Simulation summary

ZnGa2SnN4 (I-42m), temperature: 300; Boltzmann equation in r2SCAN; Tr(κL)/3 (r2SCAN, T = 300 K) 75.4 W/m·K; minimum principal component of κph(300 K) from the BTE at the r²SCAN level 73.01 W/m·K; ratio of maximum to minimum directional lattice thermal conductivity at 300 K from the Boltzmann transport equation with the r2SCAN functional 1.05; mean phonon Γ/ω at 300 K (r2SCAN BTE) 0.29 %; coherence fraction κC/(κP + κC) at 300 K from r2SCAN BTE calculations 0.16 %
RaPo (Fm-3m), temperature: 300; Boltzmann equation in r2SCAN; Tr(κL)/3 (r2SCAN, T = 300 K) 5.04 W/m·K; minimum principal component of κph(300 K) from the BTE at the r²SCAN level 5.04 W/m·K; ratio of maximum to minimum directional lattice thermal conductivity at 300 K from the Boltzmann transport equation with the r2SCAN functional 1.00; mean phonon Γ/ω at 300 K (r2SCAN BTE) 1.10 %; coherence fraction κC/(κP + κC) at 300 K from r2SCAN BTE calculations 1.00 %
RuBeSi (Fdd2), temperature: 300; Boltzmann equation in r2SCAN; Tr(κL)/3 (r2SCAN, T = 300 K) 24.2 W/m·K; minimum principal component of κph(300 K) from the BTE at the r²SCAN level 20.67 W/m·K; ratio of maximum to minimum directional lattice thermal conductivity at 300 K from the Boltzmann transport equation with the r2SCAN functional 1.34; mean phonon Γ/ω at 300 K (r2SCAN BTE) 0.65 %; coherence fraction κC/(κP + κC) at 300 K from r2SCAN BTE calculations 0.94 %
PdNiO3 (R-3), temperature: 300; Boltzmann equation in r2SCAN (remark: without scattering by spins); Tr(κL)/3 (r2SCAN, T = 300 K) 25.7 W/m·K; minimum principal component of κph(300 K) from the BTE at the r²SCAN level 21.36 W/m·K; ratio of maximum to minimum directional lattice thermal conductivity at 300 K from the Boltzmann transport equation with the r2SCAN functional 1.31